Q: What does DFT-r2SCAN give for the neutral Bi self-interstitial (Biᵢ) in CuHf₂Bi₃ [No. 115] (periodic cell with 24 atoms)?
A: The near-Fermi-level density of states (DOS, window half-width ≈ 0.4 eV) is 0.421 states/eV per atom.

Task: estimate the DFT-r2SCAN result for Ti2AgN [R-3m].
Answer: imaginary part of the interband dielectric function at 3 eV 10 and imaginary part of the interband dielectric function at 5 eV 7.4